compound & symmetry & functional & site moments without 4f moments (Co) [μB] \\
\hline
triclinic CoEr6Br10 & P-1, #2 & r2SCAN+rVV10 & -0.29 \\